First-principles data

PBEsol gives a (101) slab of tetragonal Ti3Pd2 (P4/mmm) (11.2 Å film) a magnetic moment per atom of 0.16 μB per atom.
r2SCAN gives orthorhombic SnGeTe2 (Pmc21) a magnetic moment per atom of 0.00 μB per atom.